| formula | space group | method | remark | result |
|---|---|---|---|---|
| NbO2F | Cc | DFT-r2SCAN | signs depend on the cell's orientation | ions' part of the Pockels coefficient (r11) -58.2 pm/V; ions' part of the Pockels coefficient (r33) -30.7 pm/V; ions' part of the Pockels coefficient (r51) -24.7 pm/V; ions' part of the Pockels coefficient (r21) -21.8 pm/V; ions' part of the Pockels coefficient (r23) -15.5 pm/V; ions' part of the Pockels coefficient (r53) -14.2 pm/V |
| Ba4CaCu2O6(CO3) | Amm2, orthorhombic | DFT-r2SCAN | signs depend on the cell's orientation | ions' part of the Pockels coefficient (r13) -0.52 pm/V; ions' part of the Pockels coefficient (r51) -0.58 pm/V; ions' part of the Pockels coefficient (r33) -1.21 pm/V; ions' part of the Pockels coefficient (r42) 0.34 pm/V; ions' part of the Pockels coefficient (r23) 0.23 pm/V |
| TeSe4 | Cc | r2SCAN and r2SCAN+rVV10 | signs depend on the cell's orientation | ions' part of the Pockels coefficient (r33) 12.8 pm/V; ions' part of the Pockels coefficient (r53) -8.38 pm/V; ions' part of the Pockels coefficient (r11) -8.42 pm/V; ions' part of the Pockels coefficient (r31) -6.58 pm/V; ions' part of the Pockels coefficient (r62) -4.75 pm/V; ions' part of the Pockels coefficient (r13) -4.18 pm/V |
| Au2In2Se3S | C2, monoclinic | r2SCAN and r2SCAN+rVV10 | signs depend on the cell's orientation | ions' part of the Pockels coefficient (r61) -2.82 pm/V; ions' part of the Pockels coefficient (r41) 3.15 pm/V; ions' part of the Pockels coefficient (r12) -0.75 pm/V; ions' part of the Pockels coefficient (r63) 1.09 pm/V; ions' part of the Pockels coefficient (r52) 0.50 pm/V; ions' part of the Pockels coefficient (r43) -0.02 pm/V |